{"compound": "(111) ζ-Fe2N-type tungsten semicarbide surface", "system": "W-terminated, with W, W and 2 C beneath", "method": "r2SCAN", "vacuum work function [eV]": 4.17, "experimental value": "W2C (phase not stated): work function = 4.58 eV (Richardson value, A = 190 A/cm2K2, thermionic emission)"}